compound, space group, theory, net magnetisation per formula unit [μB]
Fe1 Ir2 O9 Sr3, "Cmcm, orthorhombic", r²SCAN, 0.00
MgS2, Pbca, r²SCAN, 0.00